First-principles data

Mn₂CuCoGe₂ [P-6m2]
functional: SCAN
remark: another spin order may be lower
net moment: 7.72 μB/formula unit

Ba₄Ir₄CdTl [Pmmm]
functional: r²SCAN
net moment: 0.00 μB/formula unit

BaPb₂F₆ [Immm]
functional: PBE0
net moment: 0.00 μB/formula unit

CoRu₂Sb [Fm-3m]
functional: r2SCAN-L
remark: another spin order may be lower
net moment: 2.19 μB/formula unit